Calculated properties

TaCoMo (Imma, No. 74) (1:1 superlattice) was studied in PET-OMat-S (machine-learned potential), where its volume equals 14.9 A^3/atom.

MnFe₃N₄ (Fmm2, No. 42) was studied in PBEsol+DMFT, where its largest paramagnetic-state d-shell local moment at long times equals 0.893 μ_B, its highest instantaneous on-site magnetic moment of the d electrons equals 2.131 μ_B and its quasiparticle mass enhancement equals 1.715.

Within r²SCAN+U, BaCaVF7 (P21/c) is found to have an elastic constant C11 of 73.8 GPa, an elastic constant C12 of 49.5 GPa, an elastic constant C13 of 37.5 GPa, an elastic constant C22 of 88.0 GPa, an elastic constant C23 of 38.8 GPa and an elastic constant C33 of 99.6 GPa.

Within DFT-PBEsol, Ti₃VCr₂N₆ (C2/m, No. 12) (remark: doubtful) is found to have a magnetic moment per atom of 0.18 μB per atom.

N-type conduction in Ba₂CaIn₂As₄ (C2/m, No. 12) was studied in r²SCAN with spin–orbit coupling (remark: The undoped crystal's own electrons and holes change the coefficient by 10 μV/K or more up to 10¹⁸ per cm³ at 600 K and up to 10¹⁹ at 900 K, and the second set's often at heavier doping and lower temperature too. Those values hang on the gap, and on giving electrons and holes the same relaxation time. r2SCAN usually makes a gap too narrow. HSE06 gives these bands a gap of 0.76 eV), where its S at carrier concentration 1e+18 cm⁻³ and T = 600 K equals -361 uV/K, its S at carrier concentration 1e+19 cm⁻³ and T = 600 K equals -303 uV/K, its S at carrier concentration 1e+20 cm⁻³ and T = 600 K equals -153 uV/K and its S at carrier concentration 1e+21 cm⁻³ and T = 600 K equals -34 uV/K.

KLaNb₆Cl₁₈ (R3, No. 146) was studied in r²SCAN+rVV10, where its E_above_hull equals 0.0 meV/atom, its energy of cohesion equals 4.53 eV atom⁻¹ and its calculated density equals 3.55 g/cm3.

AgCuAl (I4mm, No. 107) was studied in PET-OMAD-S (machine-learned potential) (remark: without LO-TO splitting), where its top zone-centre optical mode equals 256 cm^-1.

HgNpVI₆ (P312, No. 149) was studied in r²SCAN+U+rVV10, where its E_f equals -0.81 eV atom⁻¹.